When Ga<sub>4</sub>La<sub>5</sub> (C2/m) is calculated with r²SCAN, the 450 nm reflectance is 57 %, the 550 nm reflectance is 58 %, the 633 nm reflectance is 58 % and the 650 nm reflectance is 58 %.